{"formula": "Cs2KNbSe4", "sg": "P212121", "xc": "HSEsol", "calculated smallest direct band-gap energy E_g,dir [eV]": 2.87, "calculated band-gap energy (incl. SOC) [eV]": 2.84, "density [g/cm^3]": 4.08, "energy above the lowest-energy combination of other phases [meV/atom]": 4}
{"formula": "Li3CuH4", "sg": "#31", "xc": "r2SCAN meta-GGA", "conduction-band effective mass [m_e]": 0.54}
{"formula": "AgCd2GaO4", "sg": "#121", "xc": "r2SCAN meta-GGA", "formation energy [eV per atom]": -1.26}
{"formula": "MgCuGa", "sg": "#74", "xc": "r2SCAN meta-GGA", "imaginary dielectric function ε_2 (interband only) at 3 eV": 12, "imaginary dielectric function ε_2 (interband only) at 5 eV": 4.6}
{"formula": "Sr3Si2As4", "sg": "#15", "xc": "r2SCAN meta-GGA", "bulk modulus [GPa]": 46}
{"formula": "DyHoGeCl2", "sg": "P3m1", "xc": "HSE06 hybrid DFT", "remark": "4f levels left out", "calculated smallest direct band-gap energy E_g,dir [eV]": 0.90}
{"formula": "Cs3KPo2O6", "sg": "#164", "xc": "r²SCAN+rVV10", "O 2p orbital occupancy per atom": 5.1, "centre of gravity of the occupied O 2p states with respect to the top of the valence band [eV]": -1.05}
{"formula": "Y2Fe4Si3Ge", "sg": "#38", "case": "-2.4% biaxial strain in the (001) plane", "xc": "SCAN", "DOS near E_F (about ±0.2 eV) [states/eV per atom]": 0.969}
{"formula": "spinel MgNi2O4", "xc": "r2SCAN meta-GGA", "formation energy [eV per atom]": -1.63}
{"formula": "Cu4Si", "sg": "#87", "case": "+2.25% uniaxial strain along [001]", "xc": "OFR2", "atomic volume [Å³/atom]": 11.6}
{"formula": "Hf4In3C2", "sg": "P63/mmc", "case": "(0001) surface", "xc": "r2SCAN meta-GGA", "work function Φ [eV]": 4.15}
{"formula": "Nb4GeB2P", "sg": "#187", "xc": "r2SCAN meta-GGA", "mean imaginary part of the interband dielectric function from 800 to 2500 nm": 26}
{"formula": "MoFe14Ge", "sg": "#65", "xc": "r2SCAN meta-GGA", "Ge 4p orbital occupancy per atom": 3.4, "barycentre of the filled part of the Ge 4p band referenced to the Fermi energy [eV]": -4.60}
{"formula": "CaMgCu2", "sg": "#166", "xc": "r2SCAN meta-GGA", "ε_1 at 633 nm": -11, "imaginary permittivity ε″ at 633 nm": 5.5}
{"formula": "KNa2P3O9", "sg": "#2", "case": "interstitial Na", "xc": "r²SCAN with HSE06 band edges", "number of unpaired electrons (q = +1)": 0.00, "number of unpaired electrons (q = 0)": 1}
{"formula": "Bi2ZnMnO6", "sg": "R3", "xc": "r²SCAN+U", "splitting between the top valence band and the next same-spin band [eV]": 0.02}
{"formula": "Mg6ZrS8", "sg": "#225", "case": "at 300 K", "xc": "r2SCAN meta-GGA", "3rd-order/2nd-order force ratio in percent for thermal displacements with classical statistics": 18, "percentage contribution of four-phonon processes to the scattering of heat-carrying phonons": 9, "coherence contribution to lattice thermal conductivity in percent": 15}
{"formula": "Ru2PtNiN", "sg": "#123", "case": "at 10 GPa", "xc": "HSE06 hybrid DFT", "calculated energy gap [eV]": 0.00}
{"formula": "R-3m KPrS2(10-14)/I4/mmm Ca4P2O(110) interface", "xc": "r²SCAN+rVV10", "ideal work of separation [J/m2]": 0.49, "shortest interatomic distance across the interface [Å]": 2.70, "interfacial dipole shift [eV]": 0.69}
{"formula": "LaB2O4Cl", "sg": "P-1", "case": "(011) surface, ending in O over BO, from the bulk band edges", "xc": "HSE06 hybrid DFT", "valence band maximum below the vacuum level [eV]": 8.02}
{"formula": "Y4PS3", "sg": "#65", "xc": "r2SCAN meta-GGA", "shortest Y–P distance [Å]": 2.73, "shortest Y–S distance [Å]": 2.79}
{"formula": "In2SbTe5", "sg": "#1", "xc": "r²SCAN+rVV10", "density [g/cm^3]": 5.79, "energy above the lowest-energy combination of other phases [meV/atom]": 34, "E_coh per atom [eV per atom]": 2.85, "DOS(E_F) [per eV per atom]": 0.21}
{"formula": "KSmPdO3", "sg": "#12", "xc": "GW (G₀W₀@r²SCAN)", "remark": "4f levels left out", "calculated energy gap [eV]": 2.43}
{"formula": "Be3Al2N4", "sg": "#194", "xc": "HSE06 hybrid DFT", "calculated energy gap [eV]": 5.36}